First-principles data

1. Co₄Ga₃Zn [P4/mmm]: AM05 unit-cell volume (8 atoms) 90.85 Å³
2. CoGeNi₃Si₃ [Pm]: PBE unit-cell volume 99.73 Å³, number of formula units Z 1
3. Al₆CoCu₂Ru₃ [I4mm]: r2SCAN cell volume V (Z = 2) 308.3 Å³
4. LiO₂V [Fd-3m]: r2SCAN unit cell volume (Z = 16) 556.2 Å³, volume per atom 8.690 Å³